cubic Ca3Pd4Ge4 [I-43m] / DFT-r2SCAN / density of states at the Fermi energy: 0.47 per eV per atom
tetragonal NiRu4Ir4 [I4/mmm] / DFT-r2SCAN / density of states at the Fermi energy: 0.84 per eV per atom
cubic Na2Mg2F7 [Fd-3m] / DFT-r2SCAN / density of states at the Fermi energy: 1.08 per eV per atom
Sc6NbIn5 [Cmmm] / DFT-r2SCAN / density of states at the Fermi energy: 0.73 per eV per atom
monoclinic In3ZrSe6 [P2_1/m] / r²SCAN+rVV10 / density of states at the Fermi energy: 0.22 per eV per atom
monoclinic Sr3Cu4Zn4 [C2/m] / DFT-r2SCAN / density of states at the Fermi energy: 0.52 per eV per atom
monoclinic La2Cr3Si4 [P2_1/c] / DFT-r2SCAN / density of states at the Fermi energy: 0.38 per eV per atom
Ba2Mg6Ga3 [P-62m] / DFT-r2SCAN / density of states at the Fermi energy: 0.66 per eV per atom
monoclinic Ta4Nb2In3C3 [C2/c] / DFT-r2SCAN / density of states at the Fermi energy: 0.41 per eV per atom
SrRh2Cu4 [I4/mmm] / DFT-r2SCAN / density of states at the Fermi energy: 0.50 per eV per atom
orthorhombic Sr2Rh3Sn4 [Fmmm] / DFT-r2SCAN / density of states at the Fermi energy: 0.45 per eV per atom
orthorhombic SrCo2In5 [Immm] / DFT-r2SCAN / density of states at the Fermi energy: 0.29 per eV per atom
NbCrMnGa [F-43m] / DFT-r2SCAN / density of states at the Fermi energy: 0.025 per eV per atom
tetragonal Ta4FeSi [P4/mcc] / DFT-r2SCAN / density of states at the Fermi energy: 0.69 per eV per atom
orthorhombic CoNiRh [Imm2] / DFT-r2SCAN / density of states at the Fermi energy: 0.97 per eV per atom
monoclinic Y2AuGa [P2_1/m] / DFT-r2SCAN / density of states at the Fermi energy: 0.37 per eV per atom
tetragonal MnNiPd14 [P4/mmm] / DFT-r2SCAN / density of states at the Fermi energy: 1.05 per eV per atom
monoclinic Pd6Pt2Sn [C2/m] / DFT-r2SCAN / density of states at the Fermi energy: 0.99 per eV per atom
monoclinic Co2RhSe6 [C2/m] / DFT-r2SCAN / density of states at the Fermi energy: 0.22 per eV per atom
CrAm2TaO6 [C2/m] / r²SCAN+U / density of states at the Fermi energy: 0.077 per eV per atom
TiAgAl2 [P4/mmm] / DFT-r2SCAN / density of states at the Fermi energy: 0.45 per eV per atom
V5Ru6Ge [P2/m] / DFT-r2SCAN / density of states at the Fermi energy: 0.50 per eV per atom
tetragonal Li4CuZnGa2 [P-4m2] / DFT-r2SCAN / density of states at the Fermi energy: 0.26 per eV per atom
tetragonal V4MoMn3 [P4/mmm] / DFT-r2SCAN / density of states at the Fermi energy: 0.40 per eV per atom